Calculated properties

HfNiP (space group No. 187) by MS-B86bl -> conventional cell volume (3 atoms) 42.73 Å³
Ba3Ti2SnO9 (space group No. 123) by optB88-vdW -> conventional cell volume (Z = 1) 203.9 Å³
Hf2CuSn (space group No. 123) by DFT (PBEsol) -> conventional cell volume 74.34 Å³, number of formula units Z 1
Mo6BGe2 (space group No. 162) by HISS -> conventional cell volume 146.8 Å³, number of formula units Z 1
KPd3In2 (space group No. 191) by r2SCAN meta-GGA -> conventional cell volume (Z = 1) 127.9 Å³, volume per atom 21.32 Å³
Sc3NiGa2Al3 (space group P-62m) by DFT (PBEsol) -> conventional cell volume (9 atoms) 150.6 Å³, volume per atom 16.73 Å³
Sr2CoO4 (space group No. 12) by r2SCAN+U -> conventional cell volume (28 atoms) 416.6 Å³, volume per atom 14.88 Å³
pyrite-type RuSe2 by SCAN -> conventional cell volume (Z = 4) 210.6 Å³, volume per atom 17.55 Å³
CaCuMgVSe4 (space group No. 160) by r2SCAN meta-GGA -> conventional cell volume (hexagonal axes, 24 atoms) 510.2 Å³, volume per atom 21.26 Å³
wurtzite AlN by PW91 -> conventional cell volume (4 atoms) 42.60 Å³
Fr2CsK3Br6 (space group No. 12) by PET-MAD-S 1.6 (machine-learned potential) -> conventional cell volume 1041 Å³, number of formula units Z 2
NbPt3 (space group P63/mmc) by r2SCAN meta-GGA -> conventional cell volume (Z = 2) 125.2 Å³